Simulation summary

Calculations on PdRhBa<sub>5</sub> in C2/c with r²SCAN yield an energy above hull of 92 meV/atom, a cohesive energy of 3.05 eV/atom, a states at Fermi level of 0.68 per eV per atom, an unenhanced Sommerfeld coefficient of 11.27 mJ/(mol K²) and a density of 4.50 g/cm³.
Calculations on the (110) surface of IrRhIn2 in Fm-3m (4.5 Å film) with PBEsol+DMFT yield an electronic heat capacity coefficient γ of 7.300 mJ/(mol K²).
With r²SCAN, we obtain for Pd<sub>2</sub>Y<sub>2</sub>O<sub>7</sub> in Fd-3m a vibrational entropy (50 K) of 8 J/(mol K), a vibrational entropy (100 K) of 40 J/(mol K), a vibrational entropy (200 K) of 118 J/(mol K), a vibrational entropy (298 K) of 190 J/(mol K), a vibrational entropy (600 K) of 354 J/(mol K) and a vibrational entropy (1000 K) of 487 J/(mol K).
Calculations on glassy Ge<sub>23</sub>Sb<sub>23</sub>Se<sub>54</sub> with r2SCAN+rVV10 (remark: a learned potential made the glass) yield a vibrational entropy at 300 K of 5.11 k_B per atom and a zero-point energy of 24.5 meV/atom.
Calculations on Sn<sub>7</sub>C in P-43m with PET-OMAD-S (machine-learned potential) yield a heat capacity at constant pressure at 300 K of 187.44 J/(mol K) and an entropy at 298.15 K of 320.72 J/(mol K).
Calculations on rock-salt yttrium antimonide (YSb) with r²SCAN yield a mean linear thermal expansion coefficient at 300 K of 10.47 10⁻⁶/K, a mean Grüneisen parameter at 300 K of 1.503, a heat capacity at constant pressure at 300 K of 49.14 J/(mol K) and an entropy at 298.15 K of 78.18 J/(mol K).
With PET-OMAD, anharmonic (SCPH), at 300 K, on a structure that the potential relaxed and DFT didn't, we obtain for Ti3BeB5 in Amm2 (temperature: 300) a volume at 300 K by SCPH in a learned potential of 8.85 Å³ per atom and a vibrational entropy at 300 K by SCPH in a learned potential of 90.9 J/(mol K).
Calculations on VYN<sub>2</sub> in R-3m (on the lattice of YTaN2) with PBEsol+DMFT yield an electronic heat capacity coefficient γ of 13.544 mJ/(mol K²).